crystal	space group	functional	signed inversion gap at the r2SCAN level (positive if normal, negative if inverted) [eV]
zinc tin antimonide (ZnSnSb2)	I-42d	r²SCAN with spin-orbit coupling	0.06